Computed values

[r²SCAN] Sr2CaPd6Pt3 (#166): states at the Fermi level per eV per atom of its element (Sr 4d) = 0.16, states at the Fermi level per eV per atom of its element (Ca 3d) = 0.14, states at the Fermi level per eV per atom of its element (Pd 4d) = 0.87, states at the Fermi level per eV per atom of its element (Pt 5d) = 1.01
[r²SCAN] Ca5LaTl6 (#65): states at the Fermi level per eV per atom of its element (Ca 3d) = 0.30, states at the Fermi level per eV per atom of its element (La 5d) = 0.83, states at the Fermi level per eV per atom of its element (La 4f) = 0.12, states at the Fermi level per eV per atom of its element (Tl 6s) = 0.046, states at the Fermi level per eV per atom of its element (Tl 6p) = 0.50
[r²SCAN] BaCuSn2 (Cmmm): states at the Fermi level per eV per atom of its element (Ba 5d) = 0.49, states at the Fermi level per eV per atom of its element (Cu 3d) = 0.14, states at the Fermi level per eV per atom of its element (Sn 5s) = 0.047, states at the Fermi level per eV per atom of its element (Sn 5p) = 0.47
[r²SCAN] V6Rh5Pd (#6): states at the Fermi level per eV per atom of its element (V 3d) = 0.73, states at the Fermi level per eV per atom of its element (Rh 4d) = 0.23, states at the Fermi level per eV per atom of its element (Pd 4d) = 0.19
[r²SCAN] CuAu5Al4 (#71): states at the Fermi level per eV per atom of its element (Cu 3d) = 0.068, states at the Fermi level per eV per atom of its element (Au 5d) = 0.070, states at the Fermi level per eV per atom of its element (Al 3p) = 0.29
[r²SCAN] BaCuGa6 (P4/mmm): states at the Fermi level per eV per atom of its element (Ba 5d) = 0.32, states at the Fermi level per eV per atom of its element (Cu 3d) = 0.062, states at the Fermi level per eV per atom of its element (Ga 4s) = 0.044, states at the Fermi level per eV per atom of its element (Ga 4p) = 0.20
[r2SCAN+rVV10] Y3PTe2 (C2/m): states at the Fermi level per eV per atom of its element (Y 4d) = 0.72, states at the Fermi level per eV per atom of its element (P 3p) = 0.045, states at the Fermi level per eV per atom of its element (Te 5s) = 0.004, states at the Fermi level per eV per atom of its element (Te 5p) = 0.075
[r²SCAN] MnRhAs2 (#26): states at the Fermi level per eV per atom of its element (Mn 3d) = 0.46, states at the Fermi level per eV per atom of its element (Rh 4d) = 0.50, states at the Fermi level per eV per atom of its element (As 4s) = 0.044, states at the Fermi level per eV per atom of its element (As 4p) = 0.26
[r2SCAN+rVV10] RbTl2ZrI8 (#2): states at the Fermi level per eV per atom of its element (Tl 6s) = 0.001, states at the Fermi level per eV per atom of its element (Tl 6p) = 0.004, states at the Fermi level per eV per atom of its element (Zr 4d) = 0.002, states at the Fermi level per eV per atom of its element (I 5p) = 0.057
[r²SCAN] SrLaIr4Ge4 (#123): states at the Fermi level per eV per atom of its element (Sr 4d) = 0.41, states at the Fermi level per eV per atom of its element (La 5d) = 0.86, states at the Fermi level per eV per atom of its element (La 4f) = 0.078, states at the Fermi level per eV per atom of its element (Ir 5d) = 0.30, states at the Fermi level per eV per atom of its element (Ge 4s) = 0.032, states at the Fermi level per eV per atom of its element (Ge 4p) = 0.19
[r²SCAN] CaAl3 (#194): states at the Fermi level per eV per atom of its element (Ca 3d) = 0.38, states at the Fermi level per eV per atom of its element (Al 3p) = 0.30
[r²SCAN] Sc5CS5 (#12): states at the Fermi level per eV per atom of its element (Sc 3d) = 0.40, states at the Fermi level per eV per atom of its element (C 2p) = 0.046, states at the Fermi level per eV per atom of its element (S 3p) = 0.030
[r²SCAN] Sc4Ta2Ga3N3 (#15): states at the Fermi level per eV per atom of its element (Sc 3d) = 0.29, states at the Fermi level per eV per atom of its element (Ta 5d) = 0.41, states at the Fermi level per eV per atom of its element (Ga 4s) = 0.021, states at the Fermi level per eV per atom of its element (Ga 4p) = 0.17, states at the Fermi level per eV per atom of its element (N 2p) = 0.039
[r2SCAN+rVV10] CoCrTe4 (#10): states at the Fermi level per eV per atom of its element (Co 3d) = 0.75, states at the Fermi level per eV per atom of its element (Cr 3d) = 0.27, states at the Fermi level per eV per atom of its element (Te 5s) = 0.013, states at the Fermi level per eV per atom of its element (Te 5p) = 0.46
[r2SCAN+U] AgPuO4 (#12): states at the Fermi level per eV per atom of its element (Ag 4d) = 0.29, states at the Fermi level per eV per atom of its element (Pu 6d) = 0.016, states at the Fermi level per eV per atom of its element (Pu 5f) = 0.20, states at the Fermi level per eV per atom of its element (O 2p) = 0.091
[r²SCAN] Ca3Au3Sn2 (Cmcm): states at the Fermi level per eV per atom of its element (Ca 3d) = 0.48, states at the Fermi level per eV per atom of its element (Au 5d) = 0.10, states at the Fermi level per eV per atom of its element (Sn 5s) = 0.038, states at the Fermi level per eV per atom of its element (Sn 5p) = 0.76
[r²SCAN] Sr2Au7Ga12 (#147): states at the Fermi level per eV per atom of its element (Sr 4d) = 0.30, states at the Fermi level per eV per atom of its element (Au 5d) = 0.084, states at the Fermi level per eV per atom of its element (Ga 4s) = 0.092, states at the Fermi level per eV per atom of its element (Ga 4p) = 0.34
[r²SCAN] NbNi7Pt4 (#2): states at the Fermi level per eV per atom of its element (Nb 4d) = 0.55, states at the Fermi level per eV per atom of its element (Ni 3d) = 0.97, states at the Fermi level per eV per atom of its element (Pt 5d) = 0.47
[r2SCAN+rVV10] Sn3GeSe4 (P2/c): states at the Fermi level per eV per atom of its element (Sn 5s) = 0.002, states at the Fermi level per eV per atom of its element (Sn 5p) = 0.005, states at the Fermi level per eV per atom of its element (Ge 4s) = 0.001, states at the Fermi level per eV per atom of its element (Ge 4p) = 0.005, states at the Fermi level per eV per atom of its element (Se 4p) = 0.003
[r²SCAN] Nb18P3O50 (#1): states at the Fermi level per eV per atom of its element (Nb 4d) = 0.47, states at the Fermi level per eV per atom of its element (P 3p) = 0.006, states at the Fermi level per eV per atom of its element (O 2p) = 0.009
[r²SCAN] CaLaZn2 (#225): states at the Fermi level per eV per atom of its element (Ca 3d) = 0.47, states at the Fermi level per eV per atom of its element (La 5d) = 1.13, states at the Fermi level per eV per atom of its element (La 4f) = 0.19, states at the Fermi level per eV per atom of its element (Zn 3d) = 0.009
[r²SCAN] CaPt4B (#191): states at the Fermi level per eV per atom of its element (Ca 3d) = 0.11, states at the Fermi level per eV per atom of its element (Pt 5d) = 0.48, states at the Fermi level per eV per atom of its element (B 2p) = 0.19
[r²SCAN] Au8Zn2Sn (#12): states at the Fermi level per eV per atom of its element (Au 5d) = 0.061, states at the Fermi level per eV per atom of its element (Zn 3d) = 0.005, states at the Fermi level per eV per atom of its element (Sn 5s) = 0.11, states at the Fermi level per eV per atom of its element (Sn 5p) = 0.40
[r²SCAN] ScTi5 (#189): states at the Fermi level per eV per atom of its element (Sc 3d) = 0.34, states at the Fermi level per eV per atom of its element (Ti 3d) = 0.79
[r²SCAN] Ni12RhGe3 (P4/mmm): states at the Fermi level per eV per atom of its element (Ni 3d) = 0.87, states at the Fermi level per eV per atom of its element (Rh 4d) = 0.85, states at the Fermi level per eV per atom of its element (Ge 4s) = 0.031, states at the Fermi level per eV per atom of its element (Ge 4p) = 0.16
[r²SCAN] Mn2Zn5 (#15): states at the Fermi level per eV per atom of its element (Mn 3d) = 0.67, states at the Fermi level per eV per atom of its element (Zn 3d) = 0.010
[r²SCAN] Ta3FeB7 (#63): states at the Fermi level per eV per atom of its element (Ta 5d) = 0.35, states at the Fermi level per eV per atom of its element (Fe 3d) = 0.77, states at the Fermi level per eV per atom of its element (B 2p) = 0.081
[r²SCAN] MgIrSn (#216): states at the Fermi level per eV per atom of its element (Ir 5d) = 0.58, states at the Fermi level per eV per atom of its element (Sn 5s) = 0.068, states at the Fermi level per eV per atom of its element (Sn 5p) = 0.58
[r²SCAN] RhZn2Ga (#194): states at the Fermi level per eV per atom of its element (Rh 4d) = 0.55, states at the Fermi level per eV per atom of its element (Zn 3d) = 0.012, states at the Fermi level per eV per atom of its element (Ga 4s) = 0.066, states at the Fermi level per eV per atom of its element (Ga 4p) = 0.61
[r²SCAN] LaAgZn2 (#225): states at the Fermi level per eV per atom of its element (La 5d) = 0.80, states at the Fermi level per eV per atom of its element (La 4f) = 0.085, states at the Fermi level per eV per atom of its element (Ag 4d) = 0.054, states at the Fermi level per eV per atom of its element (Zn 3d) = 0.006
[r²SCAN] Sc4Ni3Cu2 (C2/m): states at the Fermi level per eV per atom of its element (Sc 3d) = 0.77, states at the Fermi level per eV per atom of its element (Ni 3d) = 0.42, states at the Fermi level per eV per atom of its element (Cu 3d) = 0.11
[r²SCAN] SrCa2Pt7B2 (#166): states at the Fermi level per eV per atom of its element (Sr 4d) = 0.099, states at the Fermi level per eV per atom of its element (Ca 3d) = 0.15, states at the Fermi level per eV per atom of its element (Pt 5d) = 0.13, states at the Fermi level per eV per atom of its element (B 2p) = 0.19